DFT results

## Ba2SrMg (P4mm)
DFT (r2SCAN) results
real part of the dielectric constant at a wavelength of 633 nm: -6.0
imaginary part of the dielectric function at 633 nm: 8.3

## Y2H2ClI3 (P3m1)
optB88-vdW results
electron band mass: 1.03 m_0

## monoclinic Li2Ti6O13 (lithium hexatitanate) (C2/m), mobile electrons
r²SCAN + SOC results
remark: The electrons are so heavy that they may hop rather than move in bands, which the calculation assumes
thermoelectric power (TEP) at room temperature with doping of 1e+18 per cubic centimetre: -790 μV K⁻¹
thermoelectric power (TEP) at room temperature with doping of 1e+19 per cubic centimetre: -592 μV K⁻¹
thermoelectric power (TEP) at room temperature with doping of 1e+20 per cubic centimetre: -393 μV K⁻¹
thermoelectric power (TEP) at room temperature with doping of 1e+21 per cubic centimetre: -191 μV K⁻¹

## RbSnInBr6 (P312)
HISS results
elastic stiffness constant C44: 4.67 GPa
highest zone-center phonon frequency of the computed cell: 179.9 cm^-1
ν (Hill average): 0.368
polycrystalline longitudinal sound velocity: 2.058 km/s
polycrystalline transverse sound velocity: 0.940 km/s
elastic Debye temperature θ_D: 92.61 K

## cubic Ti2MoCo (Fm-3m)
r²SCAN + SOC results
m_orb(Ti) for M ∥ a: -0.002 μB
m_orb(Mo) for M ∥ a: 0.003 μB
m_orb(Co) for M ∥ a: 0.016 μB

## ScHfFeCu (P4mm)
DFT (r2SCAN) results
reflectivity at 450 nm: 44 %
reflectivity at 550 nm: 45 %
reflectivity at 633 nm: 46 %
reflectivity at 650 nm: 47 %

## monoclinic TaNiSe2 (P2_1/c)
r²SCAN+rVV10 results
mean atoms-in-molecules (AIM) basin volume for Ni: 11.5 Å³
mean atoms-in-molecules (AIM) basin volume for Ta: 13.7 Å³
mean atoms-in-molecules (AIM) basin volume for Se: 26.0 Å³

## C14H12Cl2N2O (P-1)
r²SCAN+rVV10 results
second-order elastic constant C24: 0.6 GPa
second-order elastic constant C25: 0.5 GPa
second-order elastic constant C26: -2.2 GPa
second-order elastic constant C34: -1.8 GPa
second-order elastic constant C35: -0.5 GPa
second-order elastic constant C36: 3.3 GPa

## hexagonal Sr3Zn3Bi (P6_3/m)
DFT (r2SCAN) results
volume-normalized absorption cross section of a small nanosphere in water (400–700 nm): 22 μm²/μm³
volume-normalized absorption cross section of a small nanosphere in water (700–1350 nm): 5.7 μm²/μm³

## orthorhombic Y5Sn2Ge2 (Cmce)
DFT (r2SCAN) results
CIELAB lightness L*: 71
a*: 1
colour coordinate b*: 4
CIELAB chroma C*: 4

## Ta4N5(100) contact on InGaSb2(001) [zincblende (100)]
r²SCAN+rVV10 with HSE06 band edges results
remark: this method failed a lab check: a barrier's change between two metals on one substrate
φ_Bn: -0.04 eV
φ_Bp: 0.15 eV

## monoclinic LiSn(NH2)3 (P2_1/c)
r²SCAN+rVV10 results
mean atoms-in-molecules (AIM) basin volume for Li: 3.2 Å³
mean atoms-in-molecules (AIM) basin volume for Sn: 30.1 Å³
mean atoms-in-molecules (AIM) basin volume for N: 18.3 Å³
mean atoms-in-molecules (AIM) basin volume for H: 4.6 Å³

## Nb3S4 (P-3m1)
r²SCAN+rVV10 results
mean atoms-in-molecules (AIM) basin volume for Nb: 13.4 Å³
mean atoms-in-molecules (AIM) basin volume for S: 19.9 Å³

## tetragonal Ca2Pt4ZnSn3 (P-4m2)
DFT (r2SCAN) results
ε_2 at 3 eV excluding the intraband (Drude) term: 7.4
ε_2 at 5 eV excluding the intraband (Drude) term: 6.4

## monoclinic AgTiO(AsO4) (C2/c)
DFT (r2SCAN) results
effective hole mass along a direction tilted 6° from the normal to the a–b plane: 3.5 m_0
m* of holes at 6° from the a-axis: 5.8 m_0
m_h* (∥ b): 10 m_0

## triclinic C13H13N3O3 (P-1)
r²SCAN+rVV10 results
m_h* at 18° from [11−1]: 0.66 m_0
m_h* at 2° from [1−11]: 2.4 m_0